At the r²SCAN+rVV10 level, h-boron nitride shows a calculated bandgap energy of 4.1 eV. When it is measured, the band gap is 5.95 eV (hexagonal, single crystal, direct, estimated from experiment).
According to HSE06, a Li-for-Zn substitution in Cu2GeS2Se2Zn (Pmn21) has a transition level ε(0/−) measured from the VBM of 0.06 eV and a transition level ε(0/−) measured down from the CBM of 1.40 eV.